At the HSE level, monoclinic ZnCd₂C₃N₆ in C2/m, no. 12 (P = 16 GPa) shows a cell volume per atom of 10.7 Å³/atom.